First-principles data

Within r²SCAN+rVV10, amorphous Si55Li33Y12 oxide (remark: a learned potential made the glass) is found to have a mean Born effective charge of lithium of 1.06 e, a mean Born effective charge of oxygen of -1.73 e, a mean Born effective charge of silicon of 3.14 e and a mean Born effective charge of yttrium of 3.54 e.
Within r²SCAN, the neutral point defect V(Ni) (next to 4 Co, 2 Cu and 6 Ni) in monoclinic Cu2Ni3Co5 [Pm, no. 6] (supercell of 40 atoms) is found to have a mean outward relaxation of the nearest neighbours around the defect of -0.022 angstrom and a largest displacement magnitude among host-lattice atoms of 0.038 angstrom.
orthorhombic NpCdBa2S5 [Cmc21, no. 36] was studied in r²SCAN+rVV10, where its absolute value of the spin moment μS at the Np site (SOC included) equals 2.76 Bohr magnetons and its total spin magnetization with SOC equals 2.86 μB per formula unit.
Within r²SCAN, LuTc4Ge2 [Cmmm] is found to have a Bader volume averaged over Lu sites of 15.6 Å3, a Bader volume averaged over Tc sites of 15.8 Å3 and a Bader volume averaged over Ge sites of 19.3 Å3.
Within r²SCAN, apatite-type V3Sr5O12Br is found to have a √⟨u²⟩ per Cartesian component for Sr at 298 K of 0.101 angstrom, a √⟨u²⟩ per Cartesian component for V at 298 K of 0.085 angstrom, a √⟨u²⟩ per Cartesian component for O at 298 K of 0.123 angstrom and a √⟨u²⟩ per Cartesian component for Br at 298 K of 0.114 angstrom.
Within GGA-PBEsol, NbMo [Cmmm] is found to have a D(E) averaged from about 0.2 eV below to about 0.2 eV above EF of 0.616 states/eV per atom, an avg. Fermi velocity vF of 7.808 10⁵ m/s, a Voigt–Reuss–Hill shear modulus of 82.95 GPa, an aggregate Young's modulus Y (VRH) of 222.4 GPa, an energy per atom referenced to the CsCl-type structure of 44.84 meV/atom and a Poisson's ratio (Voigt–Reuss–Hill average) of 0.341.
Within r²SCAN, monoclinic IrBa2O4 [P21/c, no. 14] is found to have an absolute value of the spin moment μS at the Ir site (SOC included) of 1.10 Bohr magnetons and an absolute value of the spin moment μS at the O site (SOC included) of 0.24 Bohr magnetons.
Within r²SCAN, tetragonal In2Sc [I41/amd, no. 141] is found to have a real part of the dielectric constant at a wavelength of 633 nm of -7.0 and an ε″(633 nm) of 26.